Computed values

At the r²SCAN level, Ce<sub>2</sub>SbON (I-4m2) shows a n(Ce 5d) per atom summed over filled states of 1.7, an occupied Ce 5d band center relative to the valence band maximum of -3.74 eV, a n(Ce 4f) per atom summed over filled states of 1.0, an occupied Ce 4f band center relative to the valence band maximum of -1.68 eV, a n(Sb 5s) per atom summed over filled states of 1.6 and an occupied Sb 5s band center relative to the valence band maximum of -8.71 eV.